Simulation summary

With r2SCAN, we obtain for Ta<sub>4</sub>Nb<sub>2</sub>Au<sub>3</sub>C<sub>3</sub> (#15) a ΔH<sub>f</sub> of -0.5 eV/atom.
Calculations on CoPt<sub>2</sub>O<sub>6</sub> (#162) with r2SCAN+U yield an average self-force constant of Co of 142 N/m, an average self-force constant of Pt of 670 N/m and an average self-force constant of O of 236 N/m.
Calculations on a substitutional C impurity at the O site in Li<sub>2</sub>GeO<sub>3</sub> (#36) (site at 0 0.37 0.86, multiplicity 4, Wyckoff letter a) with HSE06 (remark: further charges may be stable) yield a (4+/2+) thermodynamic transition level above the valence band edge of 2.14 eV, a (4+/2+) thermodynamic transition level below the conduction band edge of 3.53 eV, a (2+/0) thermodynamic transition level above the valence band edge of 2.28 eV, a (2+/0) thermodynamic transition level below the conduction band edge of 3.39 eV, an acceptor ionization energy (0/−) of 3.00 eV and a (0/−) thermodynamic transition level below the conduction band edge of 2.67 eV.
Calculations on ScPdCuSn (F-43m) with r2SCAN yield a σ<sub>abs</sub>/V for a small spherical nanoparticle in water at λ = 400–700 nm of 17 μm²/μm³ and a σ<sub>abs</sub>/V for a small spherical nanoparticle in water at λ = 700–1350 nm of 4.1 μm²/μm³.